We ran r²SCAN on Cs2Al2Sb2O7 (P-3m1) (T = 600 K) and found that its median speed (heat carriers along the worst direction) is 1.5 km/s and its median lifetime (heat carriers along the worst direction) is 4.1 ps.